{"compound": "KMgP", "space_group": "P4/nmm", "system": "holes", "method": "r2SCAN + spin-orbit coupling", "Seebeck coefficient (1e+18 cm⁻³ doping, 300 K) [μV/K]": 644, "Seebeck coefficient (1e+19 cm⁻³ doping, 300 K) [μV/K]": 446, "Seebeck coefficient (1e+20 cm⁻³ doping, 300 K) [μV/K]": 256, "Seebeck coefficient (1e+21 cm⁻³ doping, 300 K) [μV/K]": 94}
{"compound": "BaMgZn2Ga2", "space_group": "P-3m1", "system": "Li substituting for Zn, 1 in 18", "method": "HSE", "energy of substitution [eV]": 0.1}
{"compound": "CsBaAu2Sb2", "space_group": "P-3m1", "method": "r2SCAN+rVV10", "magnetic moment [μ_B/atom]": 0.0}
{"compound": "Ag8Cu8AuAl15S32", "space_group": "P-4", "method": "r2SCANh", "heat of formation [eV/atom]": -0.9}